{"formula": "Ni3Ir2", "sg": "R-3m", "xc": "r2SCAN", "Bader volume averaged over Ni sites [Å3]": 10.7, "Bader volume averaged over Ir sites [Å3]": 15.1}
{"formula": "Y3ZrZn2", "sg": "P4/mmm", "xc": "r2SCAN", "Bader volume averaged over Y sites [Å3]": 18.6, "Bader volume averaged over Zr sites [Å3]": 35.2, "Bader volume averaged over Zn sites [Å3]": 27.7}
{"formula": "ordered Mn2Se2.5S0.5", "sg": "C2/m", "xc": "r2SCAN", "Bader volume averaged over Mn sites [Å3]": 11.0, "Bader volume averaged over Se sites [Å3]": 28.7, "Bader volume averaged over S sites [Å3]": 22.1}
{"formula": "Sr2Ca3Pd4", "sg": "P21/c", "xc": "r2SCAN", "Bader volume averaged over Sr sites [Å3]": 21.2, "Bader volume averaged over Ca sites [Å3]": 15.0, "Bader volume averaged over Pd sites [Å3]": 36.4}
{"formula": "Zr4MnNiAs2", "sg": "Pm", "xc": "r2SCAN", "Bader volume averaged over Zr sites [Å3]": 15.6, "Bader volume averaged over Mn sites [Å3]": 19.2, "Bader volume averaged over Ni sites [Å3]": 18.5, "Bader volume averaged over As sites [Å3]": 22.7}
{"formula": "CaAs2O6", "sg": "P-31m", "xc": "r2SCAN", "Bader volume averaged over Ca sites [Å3]": 12.2, "Bader volume averaged over As sites [Å3]": 5.8, "Bader volume averaged over O sites [Å3]": 13.3}
{"formula": "Ru2HfSn", "sg": "P4/mmm", "xc": "r2SCAN", "Bader volume averaged over Ru sites [Å3]": 18.6, "Bader volume averaged over Hf sites [Å3]": 12.4, "Bader volume averaged over Sn sites [Å3]": 16.2}
{"formula": "ordered Ba0.5Ca1.5Au", "sg": "C2/m", "xc": "r2SCAN", "Bader volume averaged over Ba sites [Å3]": 32.0, "Bader volume averaged over Ca sites [Å3]": 22.1, "Bader volume averaged over Au sites [Å3]": 52.5}